First-principles data

crystal, space group, functional, CIELAB lightness L*, CIELAB a*, colour coordinate b*, C*ab
hexagonal Ti2Ge (titanium germanide), P-62m, r2SCAN meta-GGA, 73, 10, 1, 10
tetragonal La2Pd4Ge3P, P-4m2, r2SCAN meta-GGA, 75, -2, 7, 7